Within PBEsol+DMFT, L12 VPt3 ((001) in-plane biaxial strain of +2%) is found to have an electronic specific heat coefficient C_el/T of 41.84 mJ/(mol K²).